DFT results

* CuAu-type In0.5Ga0.5As, As vacancy adjacent to a Sn substitutional on In, long-range-ordered alloy: hybrid DFT (HSE06) (remark: shallow levels aren't counted) highest stable charge 2 e, lowest stable charge 0 e